Simulation summary

At the DFT (r2SCAN) level, Al9Cr3Si (P63/mmc, #194) shows an electrons per atom (filled shells, Cr 3d) of 5.5, a band centre from the Fermi level (filled shells, Cr 3d) of -1.98 eV, an electrons per atom (filled shells, Al 3p) of 2.1, a band centre from the Fermi level (filled shells, Al 3p) of -4.17 eV, an electrons per atom (filled shells, Si 3p) of 2.8 and a band centre from the Fermi level (filled shells, Si 3p) of -4.69 eV.